Calculations on a F dopant on an O site in bismuth indium oxide Bi$_3$InO$_6$ (R$\bar{3}$) (18f (0.06, 0.2, 0.39), growth conditions giving the lowest defect formation energy) with r²SCAN with HSE06 band edges yield a formation energy for E$_F$ in the middle of the band gap of 0.05 eV.
With r2SCAN, we obtain for NbVNiIr (Pmmm) an ε$_2$ at 0.5 eV excluding the intraband (Drude) term of 92, an ε$_2$ at 0.75 eV excluding the intraband (Drude) term of 52, an ε$_2$ at 1 eV excluding the intraband (Drude) term of 42, an ε$_2$ at 1.25 eV excluding the intraband (Drude) term of 42, an ε$_2$ at 1.5 eV excluding the intraband (Drude) term of 37 and an ε$_2$ at 2 eV excluding the intraband (Drude) term of 32.
With r²SCAN+rVV10, we obtain for Na2AgSb (Cmcm) a bulk modulus B of 28 GPa.
With r2SCAN, we obtain for the potassium neodymium palladium oxide KNdPdO$_3$ (C2/m) a high-frequency dielectric constant ε$_∞$ (r2SCAN) of 5.10.
With r²SCAN+rVV10, we obtain for C8H16N4O5 (P21) a convex hull distance ΔE$_{hull}$ of 121 meV per atom, an atomization energy per atom of 4.50 eV/atom and a mass per unit volume of 1.54 g/cc.
Calculations on Zn$_5$Te$_4$Se (Imm2) with r²SCAN+rVV10 yield a total magnetic moment per atom of 0.0 μB/atom.
With r²SCAN+rVV10, we obtain for Ba3AgUS6 (R-3c) an average Bader charge of Ag of 0.46 e, an average Bader charge of Ba of 1.49 e, an average Bader charge of U of 2.12 e and an average Bader charge of S of -1.18 e.
Calculations on intermetallic Hf$_2$MoRu (P4/mmm) with r2SCAN yield an average Bader volume of Hf of 13.8 Å3, an average Bader volume of Mo of 21.0 Å3 and an average Bader volume of Ru of 21.3 Å3.
Calculations on C16H13FO2S (P-1) with r²SCAN+rVV10 yield an n-type DOS effective mass of 8.1 m_0, an effective DOS N$_c$ (T = 300 K) of 5.8e+20 cm^-3, an energy separation to the next conduction band of 0.11 eV, a hole effective mass m$_p$* of 4.2 m_0, a hole DOS mass m$_{dh}$ of 4.9 m_0 and a hole effective density of states (Nv) at 300 K of 2.7e+20 cm^-3.
With HSE06, we obtain for Rb2MgZn3F12 (R-3m) a maximum absolute local magnetic moment on Zn (atomic-sphere integration) of 0.20 Bohr magnetons and a maximum absolute local magnetic moment on F (atomic-sphere integration) of 0.14 Bohr magnetons.
Calculations on the rubidium nickel manganese chloride Rb$_2$NiMnCl$_6$ (R$\bar{3}$m) with r²SCAN+U+rVV10 yield a Mn local moment of 4.42 Bohr magnetons.
With PBEsol, we obtain for intermetallic Ti$_3$Pd$_5$ (P4/mmm) (+1.6% biaxial strain in (110), no Poisson relaxation) a lowest zone-center optical phonon frequency (negative if imaginary) of 61.36 cm^-1.
With r²SCAN+rVV10, we obtain for the (101) surface of Y5SbTe5 (C2/m) (ending in Y5SbTe5 over Y5SbTe5) an outward relaxation of surface Sb atoms relative to the slab center of 0.19 Å.
Calculations on AgAuF5 (C2/c) with r²SCAN+rVV10 yield a C44 of 16.9 GPa, a C55 of 27.9 GPa, a C66 of 2.8 GPa, a C15 of 5.8 GPa, a C25 of 1.7 GPa and a C35 of 11.5 GPa.
With r2SCAN, we obtain for BaSbF$_5$ (Pbcm) an average Bader charge of Ba of 1.76 e, an average Bader charge of Sb of 2.21 e and an average Bader charge of F of -0.80 e.
Calculations on the nickel aluminum tungsten oxide NiAlW$_2$O$_8$ (P1) with r²SCAN+U and HSE06 (remark: signs depend on the cell's orientation) yield a piezoelectric coefficient d$_{11}$ of -0.1 pC/N, a piezoelectric coefficient d$_{12}$ of 0.9 pC/N, a piezoelectric coefficient d$_{13}$ of 0.3 pC/N, a piezoelectric coefficient d$_{14}$ of 7.4 pC/N, a piezoelectric coefficient d$_{15}$ of 2.5 pC/N and a piezoelectric coefficient d$_{16}$ of -0.3 pC/N.